According to DFT-HSE06, V₅O₁₂ (No. 5) has a size of the largest magnetic moment inside any vanadium atomic sphere of 0.77 μ_B.

At the DFT-HSE06 level, BaSrCu2O4 (Amm2) shows a size of the largest magnetic moment inside any copper atomic sphere of 0.66 μ_B.

At the DFT-HSE06 level, Tl₃Mn₂Br₃Cl₄ (No. 71) shows a size of the largest magnetic moment inside any manganese atomic sphere of 4.40 μ_B.

At the DFT-HSE06 level, NaCaMnO4 (Cmcm) shows a size of the largest magnetic moment inside any manganese atomic sphere of 1.53 μ_B.

At the DFT-HSE06 level, Rb₂WI₆ (No. 87) shows a size of the largest magnetic moment inside any tungsten atomic sphere of 1.51 μ_B.

According to DFT-HSE06, MnCr₂NbO₈ (No. 65) has a size of the largest magnetic moment inside any manganese atomic sphere of 2.57 μ_B, a size of the largest magnetic moment inside any chromium atomic sphere of 2.15 μ_B and a size of the largest magnetic moment inside any oxygen atomic sphere of 0.37 μ_B.

According to DFT-HSE06, Rb₄AgCl₆ (No. 128) has a size of the largest magnetic moment inside any silver atomic sphere of 0.40 μ_B and a size of the largest magnetic moment inside any chlorine atomic sphere of 0.14 μ_B.

According to DFT-HSE06, RbK₂PbF₈ (No. 10) has a size of the largest magnetic moment inside any fluorine atomic sphere of 0.48 μ_B.

According to DFT-HSE06, K₂MnBr₂F₂ (No. 139) has a size of the largest magnetic moment inside any manganese atomic sphere of 4.32 μ_B.

At the DFT-HSE06 level, Cu₂Hg₂SF₆ (No. 227) shows a size of the largest magnetic moment inside any copper atomic sphere of 0.86 μ_B.

At the DFT-HSE06 level, TiTa₃S₆ (No. 182) shows a size of the largest magnetic moment inside any titanium atomic sphere of 0.82 μ_B.

At the DFT-HSE06 level, Cs2U3TaO12 (C2/m) shows a size of the largest magnetic moment inside any uranium atomic sphere of 0.86 μ_B.

At the DFT-HSE06 level, Mn₃Fe₂O₈ (No. 12) shows a size of the largest magnetic moment inside any iron atomic sphere of 3.47 μ_B, a size of the largest magnetic moment inside any manganese atomic sphere of 2.70 μ_B and a size of the largest magnetic moment inside any oxygen atomic sphere of 0.10 μ_B.

According to DFT-HSE06, RbHgF₄ (No. 15) has a size of the largest magnetic moment inside any mercury atomic sphere of 0.35 μ_B and a size of the largest magnetic moment inside any fluorine atomic sphere of 0.18 μ_B.

According to DFT-HSE06, Na2Mn(SO4)2·2H2O (P21/c) has a size of the largest magnetic moment inside any manganese atomic sphere of 4.28 μ_B.

At the DFT-HSE06 level, Ac₂MnScO₆ (No. 123) shows a size of the largest magnetic moment inside any manganese atomic sphere of 3.37 μ_B.